DFT results

AuBiOS (space group No. 12) | DFT-r2SCAN | formation energy: -0.69 eV per atom
BaGa₁₂Ir₆ (space group No. 166) | DFT-r2SCAN | formation energy: -0.53 eV per atom